Simulation summary

Compound  Space group  Case  Functional  Remark  Result  experimental value
NiAs-type BaO  P63/mmc  -2.4% uniaxial strain along [1-100]  r²SCAN  -  lowest ω_opt(Γ) (< 0 if imaginary) 80.04 1/cm; orientationally averaged electronic relative permittivity εr,∞ 4.194; long-wavelength index of refraction (isotropic average) 2.048  unstrained BaO (Fm-3m): refractive index = 1.98 (at 589 nm, made by fusion); unstrained BaO (rocksalt, Fm-3m): electronic permittivity = 3.83
V-Mn-Ru compound VMnRu  I4mm  -  r²SCAN  -  magnitude of CQ(Mn) 11.5 MHz; highest Mn NQR frequency 3.46 MHz; principal component of the electric field gradient at the ruthenium site -1.96 ×10²¹ V/m²; EFG asymmetry parameter η at the Ru site 0.00; magnitude of CQ(Ru) 21.8 MHz; highest Ru NQR frequency 6.53 MHz  -
rubidium protactinium uranium sulfide Rb₂PaUS₆  Fm3̄m  -  r2SCAN+rVV10  -  number of electrons in occupied 5f states per U atom 2.9; centroid of the occupied U 5f PDOS (E_VBM = 0) -1.06 eV; number of electrons in occupied 3p states per S atom 4.5; centroid of the occupied S 3p PDOS (E_VBM = 0) -2.01 eV  -
KZn(BH₄)Cl₂  P2₁/m  -  r²SCAN  -  dNN(B–H) 1.20 angstrom; dNN(Zn–H) 1.82 angstrom; dNN(Zn–Cl) 2.22 angstrom; dNN(K–H) 2.73 angstrom  -
potassium gallium oxide KGaO₂  I4̄2d  -  rev-vdW-DF2  -  formation enthalpy -2.0 eV/atom  -
magnesium zinc telluride MgZn₂Te₃  Cc  (010)-oriented surface, outermost layer MgZnTe₂, subsurface ZnTe  r2SCAN+rVV10  -  directionally averaged tensile surface stress 0.3 N/m  -
neptunium ruthenium antimonide Np₄Ru₇Sb₆  Im3̄m  -  r²SCAN  -  formation enthalpy -0.5 eV/atom  -
hafnium boride Hf₃B₄  Immm  -  r²SCAN  -  percentage lattice strain Δa/a at 1% volume dilatation 0.29; percent change in lattice parameter b per 1% change in volume 0.34; axial strain εc (%) at a volume strain of 1% 0.37  -
Er₂C₂Te  C2/c  -  HSE06  -  theoretical density 8.36 g/cm3; energy relative to competing phases 16 meV/atom  -
glassy AlN  -  C on the N site, mean of the individual site values  HSE06  this method missed its lab check in oxides; a learned potential made the glass; often inside a band  vertical charge transition level above the VBM, charge +1 to +2 -0.27 eV; unrelaxed charge transition level, energy below E_CBM, +1 → +2 in the +1 geometry 3.79 eV  -
Ca₄P₆O₁₉  P1̄  H interstitial  r2SCAN with HSE06 band edges  -  trap level Et − Ev (+/-) 4.28 eV; trap depth Ec − Et (+/-) 3.15 eV  -
Ta-Pt-Sn compound TaPt₉Sn₂  P4/mmm  -  r²SCAN  -  Drude plasma frequency 2.31 eV; square root of the mean-square Fermi velocity 3.34 ×10⁵ m/s; ρλ 32.5 ×10⁻¹⁶ Ω m²; ωp,min 1.99 eV; highest plasma frequency ωp in any direction 2.45 eV; ρ0λ along the best axis 29.9 ×10⁻¹⁶ Ω m²  -
Sc₆GeTe₅(010)  C2/m  6.1 Å thick  r²SCAN  -  density of states N(E) averaged over approximately EF ± 0.2 eV 0.566 states/eV per atom  -
Nb-Sn compound Nb₂Sn  I4/mmm  (001)-oriented surface, 18.1 Å thick  HISS  -  density of states N(E) averaged over approximately EF ± 0.2 eV 0.585 states/eV per atom  -
TaW2C2  C2/m  -  PBEsol  -  lattice parameter a 5.266 angstrom; lattice parameter b 3.038 angstrom; unit cell dimension c 7.555 angstrom; theoretical density 16.17 g/cm3; mean NN distance 2.132 angstrom; mean nearest-neighbour (NN) distance of tungsten for a coordination number of 3 2.114 angstrom  -
F in an interstitial site at the interface between NiGe(001) and the Ge(001) substrate  -  1.03×10¹⁴ cm⁻²  HSE06  another sort of site lies lower; the Fermi level reaches a band edge; an idealized interface; the same calculation in r2SCAN failed its lab check  Schottky barrier height for electrons, φBn 0.75 eV; Schottky barrier height to p-type material, φBp -0.01 eV  -
stannite Cu2CdSiTe4  I-42m  +1.5% biaxial strain in the (001) plane  HSE06  -  lattice parameter a 6.257 angstrom; unit cell dimension c 11.69 angstrom; theoretical density 5.648 g/cm3; mean NN distance 2.600 angstrom; minimum distance from Si to its nearest neighbors 2.544 angstrom; distance from Si to its farthest first-shell neighbor 2.544 angstrom  unstrained Cu2CdSiTe4 (tetragonal, I-42m): a = 6.12, c = 11.79 Å, density = 5.8811 g/cm³ (calculated from X-ray cell)
AcBeBrF4  C2/m  -  r²SCAN  -  energy above the convex hull 63 meV/atom; atomisation energy per atom 5.39 eV/atom; theoretical density 5.08 g/cm3; formation enthalpy with spin-orbit coupling -3.645 eV/atom  -
BiPoI  P3m1  -  r2SCAN+rVV10  -  average Bader volume of Bi 28.3 Å^3; average Bader volume of Po 43.5 Å^3; average Bader volume of I 45.8 Å^3  -
La-Al-Sn compound La₅Al₂Sn₅  C2/m  -  r²SCAN  -  bulk modulus 56 GPa  -
TaMoCo2  Cmmm  -  vdW-DF2  -  formation enthalpy 0.0 eV/atom  -
In₃GaSeS₃  Pm  -1% (001) biaxial strain  r²SCAN  -  lowest ω_opt(Γ) (< 0 if imaginary) 44.45 1/cm  -
yttrium nickel boride YNiB₄  Pbam  -  r²SCAN  -  interband ε2 at 0.5 eV 51; interband ε2 at 0.75 eV 40; interband ε2 at 1 eV 23; interband ε2 at 1.25 eV 17; interband ε2 at 1.5 eV 12; interband ε2 at 2 eV 12  -
platinum tin sulfide PtSnS₄  P2/m  -  HSE06  -  theoretical minimum vertical gap between the valence and conduction bands 2.20 eV; theoretical band gap with SOC 1.83 eV; theoretical minimum direct band gap with spin-orbit coupling 2.23 eV  -
Hf₄C₃N  R3̄m  -  r²SCAN  -  dNN(Hf–C) 2.26 angstrom; dNN(Hf–N) 2.33 angstrom  -
Sr2SnIrO6  P21/c  -  r²SCAN  -  second-order elastic constant C44 72.9 GPa; second-order elastic constant C55 71.6 GPa; second-order elastic constant C66 84.6 GPa; second-order elastic constant C15 1.3 GPa; second-order elastic constant C25 -6.5 GPa; second-order elastic constant C35 7.7 GPa  -
rhombohedral NaN₃  -  -  HSE06  -  electron effective mass 1.36 m_0  -
Pt(111) on HfGeO4(001) (scheelite structure)  -  -  r2SCAN+rVV10 with HSE06 band edges  -  Ec − EF at the interface 2.50 eV  -
α-NbO₂  -  valence-band holes  r2SCAN + SOC  The undoped crystal's own electrons and holes change the coefficient by 10 μV/K or more up to 10¹⁹ per cm³ at 600 K and up to 10²⁰ at 900 K, and the second set's often at heavier doping and lower temperature too. Those values, of which some even have their sign reversed, hang on the gap, and on giving electrons and holes the same relaxation time. r2SCAN usually makes a gap too narrow. HSE06 gives these bands a gap of 1.49 eV; The holes are so heavy that they may hop rather than move in bands, which the calculation assumes  thermoelectric power (TEP) at 900 K with doping of 1e+18 per cubic centimetre -205 μV K⁻¹; thermoelectric power (TEP) at 900 K with doping of 1e+19 per cubic centimetre -132 μV K⁻¹; thermoelectric power (TEP) at 900 K with doping of 1e+20 per cubic centimetre 327 μV K⁻¹; thermoelectric power (TEP) at 900 K with doping of 1e+21 per cubic centimetre 274 μV K⁻¹  -
Zr2CuRh  Cmmm  1 + 1 superlattice  r²SCAN  -  density of states N(E) averaged over approximately EF ± 0.4 eV 0.878 states/eV per atom  -
NiTeSe  Cm  -  r2SCAN+rVV10  -  atomic volume 21 A^3/atom  -
Sc-Zr-Co compound Sc₂ZrCo  Pnma  (031)-oriented surface, spin-paired calculation  PBEsol  -  work function 3.7 eV  -